[r²SCAN+rVV10] monoclinic Tl3GdS3 (space group P2_1/m): hole mass (along a) = 0.28 m_e, hole mass (along b) = 0.41 m_e, hole mass (normal to the ab plane) = 46 m_e
[HSE06 hybrid DFT] cubic Sr4Cd (space group Pm-3m): lowest optical phonon at the zone centre (negative if imaginary) = 23.33 cm⁻¹
[r²SCAN with HSE06 band edges] monoclinic CaGe2O5, La at the Ca position, in the growth that favours it most: formation energy with Fermi level at valence band top (charge +1) = -2.76 eV, formation energy with Fermi level at valence band top (charge 0) = 1.83 eV, formation energy with Fermi level at valence band top (charge -1) = 6.82 eV
[r2SCAN meta-GGA] rhombohedral ZnAlAsTe (space group R3m): lowest optical phonon at the zone centre (negative if imaginary) = 58.31 cm⁻¹, mean lattice thermal conductivity at 300 K = 22.84 W/(m K), lattice thermal conductivity across the c axis at 300 K = 24.52 W/(m K), lattice thermal conductivity along the c axis at 300 K = 19.49 W/(m K), mean lattice thermal conductivity at 300 K with a single isotope of each element = 23.81 W/(m K)
[r2SCAN meta-GGA] Nb3MoRu2 (space group Cmmm), 99Ru Mössbauer spectrum: isomer shift against Ru metal (Ru) = 0.02 mm/s, quadrupole coupling (Ru) = 0.33 mm/s, field gradient Vzz (Ru) = 4.26 ×10²¹ V/m², field gradient's asymmetry (Ru) = 0.07
[r²SCAN+rVV10] orthorhombic GdScS2I2 (space group Pmm2): calculated least direct gap = 2.31 eV, calculated band gap with spin-orbit coupling = 2.08 eV
[r²SCAN+rVV10] monoclinic Ca5GeBr12 (space group C2/m) (remark: without LO-TO splitting): highest zone-center phonon = 249 cm-1
[HSE06+D3(BJ)] monoclinic ZrSn3Se8 (space group P2/m) (remark: doubtful): calculated band gap = 0.31 eV
[r²SCAN+U] orthorhombic ZnSO4 (space group Cmcm): shear modulus = 44 GPa, Young's modulus = 112 GPa
[r²SCAN shifted to the HSE06 gap] BiSF (space group P63mc): calculated onset above band gap = 0.34 eV, onset of direct absorption at 10 per μm = 3.09 eV, direct absorption at 589 nm = 0.00 per μm, efficiency of an ideal solar cell 0.5 μm thick by direct absorption = 7.3 %
[r2SCAN meta-GGA] Cu2AuGe (space group Pnma): formation energy = 0.07 eV/atom
[r2SCAN meta-GGA] Sr/CdZnTe2(110) Schottky contact: interface energy = -3.54 J/m²
[r2SCAN meta-GGA] Y3Zr (space group P-6m2): states at the Fermi level = 0.77 per eV per atom
[r2SCAN meta-GGA] tetragonal Ca2MgPN (space group P4/mmm): bulk over shear modulus = 1.19, longitudinal sound speed = 7.82 km/s, transverse sound speed = 4.92 km/s, mean sound speed = 5.41 km/s, Debye temperature = 608 K, minimum lattice thermal conductivity = 1.4 W/(m K)
[r2SCAN meta-GGA] Ruddlesden-Popper Ba2ZrO4: density = 6.02 g/cm³, energy above competing phases = -9 meV/atom, cohesive energy = 6.40 eV/atom
[r2SCAN meta-GGA] cubic Laves phase LaAl2(100) surface, terminated by half a plane of Al over La: tensile surface stress averaged over directions = 1.4 N/m
[r²SCAN+U] CuMg14VO16 (space group Pmmm): volume = 9.4 Å³/atom
[r²SCAN+rVV10] monoclinic SrCa5Se6 (space group C2/m): rms displacement at 298 K (Se, a) = 0.091 Å, rms displacement at 298 K (Se, b) = 0.091 Å, rms displacement at 298 K (Se, c) = 0.091 Å
[r²SCAN+rVV10] triclinic C28H40O2 (space group P-1): elastic constant (C45) = 1.8 GPa, elastic constant (C46) = -1.6 GPa, elastic constant (C56) = -1.5 GPa
[r2SCAN meta-GGA] tetragonal TaV2PtN (space group P4/mmm): colour CIELAB (L*) = 79, colour CIELAB (a*) = -1, colour CIELAB (b*) = 0.00, colour CIELAB (C*) = 1
[r2SCAN meta-GGA] orthorhombic CaCo2B6 (space group Immm): resistivity times mean free path along worst axis = 53.5 ×10⁻¹⁶ Ω m²
[r2SCAN meta-GGA] monoclinic NaGaH3 (space group P2_1/c): magnetic moment = 0.00 μB/atom
[RS-DDH] tetragonal Sr2GeO4 (space group I4/mmm), -1% biaxial strain in the (001) plane: calculated smallest direct gap = 5.966 eV
[HSE06 hybrid DFT] tetragonal Mg2FeF6 (space group P4_2/mnm): electronic permittivity = 2.07, refractive index = 1.44, birefringence = 0.016, reflectance below the gap = 0.032, electronic polarisability = 6.37 Å³ per formula unit
[r2SCAN meta-GGA] tetragonal Y3In4Ge (space group I4/mcm): interband ε2 (0.5 eV) = 97, interband ε2 (0.75 eV) = 70, interband ε2 (1 eV) = 40, interband ε2 (1.25 eV) = 31, interband ε2 (1.5 eV) = 23, interband ε2 (2 eV) = 18
[r2SCAN meta-GGA] tetragonal Nb5Si4 (space group P4_12_12): elastic constant (C11) = 314 GPa, elastic constant (C12) = 149 GPa, elastic constant (C13) = 123 GPa, elastic constant (C33) = 334 GPa, elastic constant (C44) = 93.4 GPa, elastic constant (C66) = 124 GPa
[r2SCAN meta-GGA] Hf5Ti5Sn6 (space group Amm2): nearest neighbours (Ti–Ti) = 2.75 Å, nearest neighbours (Ti–Sn) = 2.79 Å, nearest neighbours (Hf–Sn) = 2.86 Å
[r²SCAN+SOC] monoclinic CdTeBr6 (space group C2/m): valence spin splitting = 0.00 meV, valence spin splitting coefficient α = 0.00 eV Å, conduction spin splitting = 0.00 meV, conduction spin splitting coefficient α = 0.00 eV Å
[MVS] hexagonal MoCo3 (space group P-6m2): magnetic moment = 1.20 μB/atom
[r²SCAN+rVV10] P63/mmc Ti3Al(0001) on P63/m Si3N4(10-10): shortest distance across = 2.01 Å, interface dipole = -0.35 eV
[r2SCAN meta-GGA] tetragonal Rh2HfAl (space group I4/mmm): interband ε2 (3 eV) = 11, interband ε2 (5 eV) = 14
[DFT (PBEsol)] Pb8Cd2SeS5Te4 (space group Cm): volume = 27.5 Å³/atom